DFT results

Q: What does DFT-r2SCAN give for TaNbVRu (P4mm)?
A: The zz component of the Ta electric-field-gradient tensor in its principal axis system is -1.00 ×10²¹ V/m², the electric field gradient asymmetry η at the tantalum nucleus is 0.00, the modulus of the tantalum nuclear quadrupole coupling e²Qq/h is 77.0 MHz, the position of the highest-frequency peak in the tantalum NQR spectrum is 16.5 MHz, the zz component of the Nb electric-field-gradient tensor in its principal axis system is -0.49 ×10²¹ V/m² and the electric field gradient asymmetry η at the niobium nucleus is 0.00.

Task: estimate the DFT-r2SCAN result for a random alloy of TiSe$_{0.062}$O$_{1.938}$ (Pbca).
Answer: ⟨d$_{NN}$(Ti–O)⟩ 1.98 Å and ⟨d$_{NN}$(Ti–Se)⟩ 2.39 Å